Crystal	Space group	System	Functional	Remark	Result
Ir4NiY2Si3	P-4m2, No. 115	(100)-oriented surface, top layer YNiIr2Si, then YIr2Si2	DFT (r2SCAN)	-	work function φ 4.20 eV
Pb6Se5	C2/m, No. 12	-	DFT (r2SCAN)	-	separation of the closest pair of atoms 3.037 Å
InPdMg3	C2/m, No. 12	-	DFT (r2SCAN)	-	real dielectric function ε1(633 nm) -8.0; imaginary part of the dielectric function at 633 nm 22
NbIn5Al	P-1	-	DFT (r2SCAN)	-	mass density 6.89 g cm⁻³; cohesive energy 3.21 eV per atom; electronic density of states at the Fermi level N(EF) 0.45 per eV per atom
Ti15S28	P312, No. 149	-	r2SCAN+D4	-	cell volume per atom 19.7 Å³ per atom
Ca4O3	R-3m, No. 166	under 4 GPa	DFT (r2SCAN)	-	lattice parameter along the a axis 3.406 Å; c 33.85 Å; mass density 3.050 g cm⁻³; avg. NN distance rNN 2.392 Å; mean distance between the Ca site and its first-shell neighbors 2.394 Å
ZnCd2S3	Imm2, No. 44	-	DFT (r2SCAN)	signs depend on the cell's orientation	ionic part of the EO coefficient r42 0.93 pm/V; ionic part of the EO coefficient r51 -1.09 pm/V; ionic part of the EO coefficient r23 0.86 pm/V; ionic part of the EO coefficient r13 -0.82 pm/V; ionic part of the EO coefficient r33 0.05 pm/V
melt-quenched amorphous Zr0.3333O0.6667	-	-	r2SCAN+rVV10	a learned potential made the glass	ρ 5.54 g cm⁻³
PdSbS	Pca2_1, No. 29	-	DFT (r2SCAN)	-	minimum Sb–S interatomic distance 2.48 Å; minimum Pd–S interatomic distance 2.51 Å
GaInIr2	P4/mmm, No. 123	-	hybrid DFT (HSE06)	-	N(E) within ~0.2 eV of EF 0.257 states/eV per atom; average Fermi velocity 9.032 10⁵ m/s
BiAc2Rb3S6	C2/m, No. 12	point defect v_Rb, Wyckoff site 2a, (x, y, z) = (0, 0, 0), atomic chemical potentials minimizing the defect formation energy	r2SCAN+rVV10 with HSE06 band edges	-	formation energy at the VBM for charge state +3 -0.07 eV; formation energy at the VBM for charge state -1 2.25 eV
GaCdSbTe	R3m, No. 160	-	G0W0 with spin-orbit coupling	-	calculated energy band gap 0.49 eV